Q: What does r2SCAN give for SrCa$_2$Cu (space group Cmcm, #63)?
A: The plasma frequency is 3.39 eV, the rms Fermi velocity is 4.13 ×10⁵ m/s, the resistivity times mean free path is 19.0 ×10⁻¹⁶ Ω m², the lowest plasma frequency is 2.96 eV, the highest plasma frequency is 3.82 eV and the resistivity times mean free path along best axis is 15.2 ×10⁻¹⁶ Ω m².

Task: estimate the PET-OMat-S (machine-learned potential) result for Ga$_3$AlN$_4$ (space group R3m, #160) (under uniaxial strain of -0.8% in the [11$\bar{2}$0] direction) (remark: without LO-TO splitting).
Answer: top optical phonon 755 cm⁻¹

Q: What does r2SCAN give for SrCa$_4$MgSe$_6$ (space group C2/m, #12)?
A: The energy of formation is -2.16 eV per atom.

Task: estimate the r2SCAN+rVV10 result for PdCr(NH$_3$)$_4$O$_4$ (space group I4$_1$/amd, #141).
Answer: energy above hull 60 meV/atom, cohesive energy 3.79 eV/atom and density 2.42 g/cm³

Task: estimate the r2SCANh result for Sc2Hf3Co3Cu2Ge2Sb3 (space group R3m).
Answer: net moment 0.00 μB per atom

Task: estimate the r2SCAN result for Ca$_2$NiRh$_3$Sb$_4$ (space group P$\bar{4}$m2, #115).
Answer: states at Fermi level with spin-orbit coupling 0.55 per eV per atom

Task: estimate the r2SCAN result for Sc3Ir2In4 (space group P-6).
Answer: elastic constant (C11) 178 GPa, elastic constant (C12) 78.1 GPa, elastic constant (C13) 74.3 GPa, elastic constant (C33) 108 GPa and elastic constant (C44) 65.1 GPa

Q: What does r2SCAN give for Ni$_4$Pt$_4$Cu$_5$ (space group I4/m, #87)?
A: The electrons per atom (filled shells, Ni 3d) is 8.8, the band centre from the Fermi level (filled shells, Ni 3d) is -2.11 eV, the electrons per atom (filled shells, Pt 5d) is 9.1, the band centre from the Fermi level (filled shells, Pt 5d) is -3.49 eV, the electrons per atom (filled shells, Cu 3d) is 9.7 and the band centre from the Fermi level (filled shells, Cu 3d) is -2.69 eV.

Q: What does r2SCAN+rVV10 give for IrSeCl (space group P3m1, #156)?
A: The electrons per atom (filled shells, Ir 5d) is 7.7, the band centre from the valence band top (filled shells, Ir 5d) is -2.35 eV, the electrons per atom (filled shells, Se 4p) is 4.1, the band centre from the valence band top (filled shells, Se 4p) is -3.87 eV, the electrons per atom (filled shells, Cl 3p) is 5.4 and the band centre from the valence band top (filled shells, Cl 3p) is -4.53 eV.

Q: What does r2SCAN+U give for Ba3YMo2O9 (space group Cm)?
A: The net moment is 0.00 μB per atom.

Task: estimate the MACE-MPA-0 (machine-learned potential) result for TiVCo$_2$Sb$_2$ (space group P$\bar{4}$m2, #115).
Answer: shear modulus (Hill average) 70.50 GPa, Young's modulus (Hill average) 185.2 GPa, elastic constant C11 257.4 GPa, elastic constant C12 128.6 GPa, elastic constant C13 106.1 GPa and elastic constant C33 290.4 GPa

Task: estimate the r2SCAN's bands fitted to HSE06's (with spin-orbit coupling) result for Cs$_2$HgCdBr$_6$ (space group Fm$\bar{3}$m, #225) (temperature: 600, bands: hse06, doping: 21).
Answer: band gap of the bands used, in HSE06 with spin-orbit coupling, negative for an overlap 0.58 eV